2H-WS$_2$, tungsten on the sulfur site, defect formation energy minimized over growth conditions
functional: r²SCAN+rVV10 with HSE06 band edges
charge-state +2 formation energy (E$_F$ at the VB maximum): 4.28 eV
charge-state +1 formation energy (E$_F$ at the VB maximum): 4.17 eV
charge-state 0 formation energy (E$_F$ at the VB maximum): 4.98 eV
charge-state -1 formation energy (E$_F$ at the VB maximum): 6.82 eV